DFT results

crystal	symmetry	case	theory	remark	result
Cu2Zn2SSe3	Cmmm	-	HSE	doubtful: it includes the strain energy of another functional's geometry	formation enthalpy -0.27 eV per atom
YAm5N6	C2/m	-	r²SCAN	-	average Bader charge of Y 1.94 e; average Bader charge of Am 1.64 e; average Bader charge of N -1.69 e
Tl2MnF4	I4/mmm	-	r2SCAN+U	-	atomic volume 17.6 Å3/atom
zinc-blende CdS	F-43m	-	the study of doping limits (r2SCAN, against HSE06's band edges)	-	E_CBM − E_pin for n-type doping -0.96 eV; VBM-referenced Fermi energy at the hole-doping limit -0.05 eV
BaMn2As2	I4/mmm	-	r²SCAN	in its own antiferromagnetic order	net magnetization 0.00 μB/atom
CaF2	Pnma	point defect V_Ca	r2SCAN with HSE06 band edges	-	E_ZPL (electron capture, initial charge -1) 6.92 eV; relaxation energy for electron capture in charge state -1 2.89 eV; mean phonon energy of the q → q − 1 electron-capture transition with q = -1 49 meV; Huang–Rhys factor (lower bound) for electron capture in the -1 charge state 58.6; classical electron capture barrier ΔEb (initial charge -1) 1.40 eV; free-to-bound emission peak (radiative electron capture, initial q = -1) 4.03 eV
NaVCl2F4	C2/m	-	HSE	-	calculated band-gap energy 2.63 eV
LiBaAlF6	P312	neutral point defect Ne_i, 27-atom host supercell, chemical potentials taken from the elemental phases	PBEsol+D3(BJ)	doubtful: it includes the strain energy of another functional's geometry	E_f 0.50 eV
Rb2Pd3ZrS6	Fmmm	-	r²SCAN	-	average atomic basin volume of rubidium from Bader analysis 28.5 Å^3; average atomic basin volume of palladium from Bader analysis 19.6 Å^3; average atomic basin volume of zirconium from Bader analysis 12.5 Å^3; average atomic basin volume of sulfur from Bader analysis 27.7 Å^3
Mg(IO3)2	P21	-	r²SCAN	-	static k value 6.8
WO3	P21/c	point defect Ru_i	HSE	further charges may be stable	ε(+3/+4) − Ev 1.88 eV; Ec − ε(+3/+4) 1.20 eV; ε(+2/+3) − Ev 2.43 eV; Ec − ε(+2/+3) 0.65 eV
Ge2SSe	Pmc21	two-dimensional structure, 1 layer thick	rev-vdW-DF2	-	cleavage energy Ecl 0.50 J m⁻²
CuAlZrS4	Imma	-	r²SCAN	-	formation enthalpy -1.28 eV per atom
C12H13O9Rb	P-1	-	r2SCAN+rVV10	-	stiffness coefficient c45 -2.5 GPa; stiffness coefficient c46 -3.0 GPa; stiffness coefficient c56 1.0 GPa
CsCuBr2I	I4/mmm	-	PET-OMAD-S (machine-learned potential)	without LO-TO splitting	top zone-centre optical mode 264 cm⁻¹
CoP2	P21/c	Ge on P's site, site 4e at 0.34 0.63 0.13, in the growth that favours it most	r2SCAN with HSE06 band edges	-	defect formation energy with EF halfway between the VBM and CBM 0.71 eV